{"compound": "intermetallic Sc₂CoAg", "space_group": "P4/mmm", "system": "at 1.5 GPa", "method": "PBEsol+DMFT", "electronic heat capacity coefficient [mJ/(mol K²)]": 11.484}
{"compound": "TaAu2Pd", "space_group": "Pmmn", "method": "PBEsol+DMFT", "electronic heat capacity coefficient [mJ/(mol K²)]": 5.020}
{"compound": "Ba₂CuO₄ (barium copper oxide)", "space_group": "I4/mmm", "system": "(001) slab, 12.8 Å film", "method": "PBEsol+DMFT", "electronic heat capacity coefficient [mJ/(mol K²)]": 2.429}
{"compound": "intermetallic Mg₃Ru₂In₂", "space_group": "R3̄m", "method": "PBEsol+DMFT", "electronic heat capacity coefficient [mJ/(mol K²)]": 6.377}
{"compound": "ordered W₀.₇₅Mo₀.₂₅N", "space_group": "Pm", "method": "PBEsol+DMFT", "electronic heat capacity coefficient [mJ/(mol K²)]": 3.708}
{"compound": "Ti₂FeCoSb₂ (titanium iron cobalt antimonide)", "space_group": "R3m", "system": "(112̄0) slab, 6.2 Å film", "method": "PBEsol+DMFT", "electronic heat capacity coefficient [mJ/(mol K²)]": 47.502}
{"compound": "ZrTa4Co", "space_group": "P4/mmm", "method": "PBEsol+DMFT", "electronic heat capacity coefficient [mJ/(mol K²)]": 16.176}
{"compound": "TiNbO₄ (titanium niobium oxide)", "space_group": "I4̄m2", "system": "+2% uniaxial strain along [001]", "method": "PBEsol+DMFT", "electronic heat capacity coefficient [mJ/(mol K²)]": 106.02}
{"compound": "intermetallic Hf₂Mn₃Fe", "space_group": "R3̄m", "system": "+2.25% biaxial strain in the (10-10) plane, other dimensions held", "method": "PBEsol+DMFT", "electronic heat capacity coefficient [mJ/(mol K²)]": 58.314}
{"compound": "V₃Ti₃C₅N", "space_group": "P4/mmm", "method": "PBEsol+DMFT", "electronic heat capacity coefficient [mJ/(mol K²)]": 16.87}
{"compound": "CoSi2", "space_group": "I4/mcm", "system": "at 6 GPa", "method": "PBEsol+DMFT", "electronic heat capacity coefficient [mJ/(mol K²)]": 2.736, "measured": "CoSi2 (Fm-3m) at ambient pressure: Sommerfeld coefficient 3.69 mJ/(mol K²) (low-temperature specific heat)"}
{"compound": "Ti3AuN", "space_group": "Pm-3m", "method": "PBEsol+DMFT", "electronic heat capacity coefficient [mJ/(mol K²)]": 19.055}